DFT results

Formula & Space group & Case & Functional & Result \\
\hline
corundum-type In$_2$O$_3$ & - & Cr$_{In}$ defect & r2SCAN with HSE06 band edges & unpaired electron count at charge +3 0.00; unpaired electron count at charge +2 1; unpaired electron count at charge +1 2; unpaired electron count at charge 0 3 \\
tetragonal Bi2 Sr1 Zn1 & I4/mmm & - & r2SCAN+rVV10 & ratio of the second-largest to the largest principal plasma energy 1; solar-weighted absorptance of a planar surface 48 %; light transmittance τ$_v$ of a layer of thickness 10 nm under daylight illumination 29.7 % \\
Y2Ni5Cu5 & Pmmm & - & r²SCAN & ⟨q$_{Bader}$⟩(Y) 1.75 e; ⟨q$_{Bader}$⟩(Ni) -0.39 e; ⟨q$_{Bader}$⟩(Cu) -0.31 e \\
Nb$_2$Sn$_2$S$_7$Se & P3m1, trigonal & V$_{Nb}$[0] defect (next to 3 S and 3 Se), 36-atom cell, from the pure elements & rVV10 & energy of formation 3.66 eV \\